{"compound": "orthorhombic Cs₂PdAs₂", "space_group": "Cmcm", "method": "r2SCAN and r2SCAN+rVV10", "frequency of the highest polar LO mode [cm^-1]": 288}